Simulation summary

At the DFT-LDA level, fcc cobalt metal shows a unit cell volume (4 atoms) of 40.58 Å³.
According to HSE06+D3, AuAsS (P21/m, no. 11) has a unit cell volume of 128.1 Å³ and a number of atoms in the cell of 6.
At the GGA-PBEsol level, BaCu2O3 (Cmmm, no. 65) shows a unit cell volume of 175.6 Å³, a number of formula units Z of 2 and a volume per atom of 14.63 Å³.
According to PET-OMat-S (machine-learned potential), HfMoN2 (P-6, no. 174) has a unit cell volume (Z = 3) of 139.5 Å³.
At the GGA-PBEsol level, Fe5Sn2Si (Cmmm) (remark: not the ground state) shows a unit cell volume (Z = 2) of 200.4 Å³ and a volume per atom of 12.52 Å³.
According to HSE, Zr2NiPt (Pmc21) has a unit cell volume (8 atoms) of 142.7 Å³.
According to r2SCAN+rVV10, KMgRhCl6 (P312, no. 149) has a unit cell volume of 232.2 Å³ and a number of formula units Z of 1.
At the GGA-PBEsol level, GeSi2 (P3m1) shows a unit cell volume (Z = 4) of 250.3 Å³.
According to GGA-PBEsol, Nb2Pt3 (Immm, no. 71) has a unit cell volume (10 atoms) of 157.4 Å³.
At the GGA-PBEsol level, CsInTe (P3m1, no. 156) shows a unit cell volume of 128.2 Å³ and a number of atoms in the cell of 3.
At the DFT-LDA level, K5AuPBi (P63mc, no. 186) shows a unit cell volume of 541.1 Å³ and a number of atoms in the cell of 16.
At the BEEF-vdW level, Ta2CrIr (P4/mmm) shows a unit cell volume (4 atoms) of 62.66 Å³ and a volume per atom of 15.66 Å³.
According to PET-OMAD-S+D3(BJ) (machine-learned potential), Li4ZrS4 (I-42m, no. 121) has a unit cell volume of 358.3 Å³, a number of formula units Z of 2 and a volume per atom of 19.90 Å³.
According to PET-OMat-S (machine-learned potential), FeGeO3 clinopyroxene (C2/c) has a unit cell volume of 476.8 Å³ and a number of formula units Z of 8.
According to r²SCAN, barium perchlorate (Ba(ClO4)2) (C2/m, no. 12) has a unit cell volume of 308.9 Å³ and a number of atoms in the cell of 22.
According to GGA-PBEsol, Ca2In (Pnma, no. 62) has a unit cell volume (12 atoms) of 371.0 Å³.
According to r²SCAN, SrSc34O6N29 (I4/m) has a unit cell volume (Z = 2) of 1603 Å³.
According to BEEF-vdW, stannite copper zinc tin sulphide has a unit cell volume of 333.9 Å³ and a number of formula units Z of 2.
At the GGA-PBE level, α-lanthanum carbide shows a unit cell volume (6 atoms) of 102.5 Å³.
At the r²SCAN level, Dy6Co2Ga (Immm) shows a unit cell volume of 860.8 Å³ and a number of formula units Z of 4.
At the r²SCAN level, LiPtRhF6 (P-31c, no. 163) shows a unit cell volume (18 atoms) of 216.9 Å³.
At the r²SCAN level, Hf2CoRhSb2 (I-42d, no. 122) shows a unit cell volume (Z = 4) of 466.1 Å³ and a volume per atom of 19.42 Å³.
At the r²SCAN level, PrRh2Pb (Fm-3m, no. 225) shows a unit cell volume (16 atoms) of 322.1 Å³.
According to r²SCAN, YRhSn2 (Cmcm, no. 63) has a unit cell volume (Z = 4) of 348.2 Å³.